Simulation summary

Cd₄BeSe₅ (I4̄, #82) | an optimally tuned hybrid (PBE-based, with a spin-orbit correction) | min. direct gap minus Eg (optimally tuned hybrid DFT) 0.00 eV
perovskite YGaO3 (Pnma) | an optimally tuned hybrid (PBE-based, with a spin-orbit correction) | min. direct gap minus Eg (optimally tuned hybrid DFT) 0.00 eV
olivine-type Ca₂GeS₄ | an optimally tuned hybrid (PBE-based, with a spin-orbit correction) | min. direct gap minus Eg (optimally tuned hybrid DFT) 0.08 eV
LiSr₃CdAsS₃ (R3m, #160) | an optimally tuned hybrid (PBE-based, with a spin-orbit correction) | min. direct gap minus Eg (optimally tuned hybrid DFT) 0.19 eV